Computed values

r2SCAN predicts that La$_{2}$Ir$_{2}$Ga in C2/c, no. 15 has a mean ε2 over 800–2500 nm (interband only, no Drude term) of 39.